Formula; Symmetry; Method; Remark; Result
CaPtGe2; Cmcm; r2SCAN+rVV10; -; net magnetic moment 0.00 μB per formula unit
NaCaFeF6; P-31c; PBE+U; other calculations of this phase find no net moment; total spin moment 5.00 μB per formula unit
La2NiSnO6; P4/mmm, No. 123; LAK; another spin order may be lower; magnetic moment 2.0 μB/formula unit
Zn2NBr; Pna21, No. 33; r2SCAN+rVV10; -; total spin moment 0.00 μB/formula unit
AgCoRhF6; P312, No. 149; AM05+U; -; magnetic moment 3.00 μB per formula unit
Sr(OH)2·2H2O; Cm, No. 8; DFT-r2SCAN; -; total magnetic moment 0.00 μB per formula unit
Y2Co3Al; P63/mmc, No. 194; DFT-r2SCAN; -; net moment m per formula unit 3.93 Bohr magnetons
TlCoBiCl6; P312; DFT-r2SCAN; -; magnetic moment 3.00 μB/formula unit
Ca3CeNp2P6; C2/m, No. 12; DFT-r2SCAN; -; net magnetic moment 6.0 μB per formula unit
FeSeO4; Cmcm, No. 63; DFT (LDA); not the ground state; net magnetic moment 2.07 μB per formula unit
GdNi12B6; R-3m, No. 166; PBE+U; other calculations of this phase find no net moment; net moment per formula unit 7.16 μB
RbCu3Se2; R-3m, No. 166; r2SCAN+rVV10; -; magnetic moment 0.00 μB/formula unit
Rb2P2S6; Immm, No. 71; HSE06+D3; -; magnetic moment per formula unit 0.00 μB
Mg6Cu16Si7; Fm-3m; DFT-r2SCAN; -; net moment 0.00 μB/formula unit
ScZr; Pm-3m, No. 221; DFT-r2SCAN; the magnetic order is undecided; total magnetic moment 0.00 μB per formula unit
InOsTcO6; P-421m, No. 113; DFT-r2SCAN; -; magnetic moment per formula unit 0.00 μB
Rb2MnH6; Fm-3m, No. 225; DFT-r2SCAN; -; total spin moment 0.00 μB/formula unit
MnAu3; P63/mmc; PBEsol+SOC; not the ground state; magnetic moment per formula unit 4.30 μB
LaRuZn2; Cmcm, No. 63; r2SCAN+rVV10; -; total magnetic moment 0.00 μB/formula unit
MnPTe3; C2/m, No. 12; DFT-PBE; -; net moment m per formula unit 0.00 Bohr magnetons
Rb3OsS4; I4/mmm, No. 139; DFT-r2SCAN; another spin order may be lower; total spin moment 1.10 μB per formula unit
Sb3Te4; R-3m, No. 166; r2SCAN+D4; -; net moment 0.00 μB/formula unit
FeCo2; I4/mmm, No. 139; DFT-r2SCAN; -; net moment per formula unit 6.56 μB
LaYMnRh2; Imm2, No. 44; DFT-r2SCAN; another spin order may be lower; net moment per formula unit 4.14 μB